First-principles data

In3Ga2P3As2 (Imm2) / HSE06 / cell volume V (20 atoms) 490.7 Å³ / volume per atom 24.54 Å³
Li4SiO3(O2) (P21/m) / r²SCAN / cell volume V 187.0 Å³ / number of formula units Z 2 / volume per atom 9.350 Å³
Ag2Te (Cmcm) / r²SCAN / cell volume V 320.6 Å³ / number of formula units Z 4 / volume per atom 26.72 Å³
Nb3AsSe3 (P6_3/m) / r2SCAN+rVV10 / cell volume V (14 atoms) 300.7 Å³ / volume per atom 21.48 Å³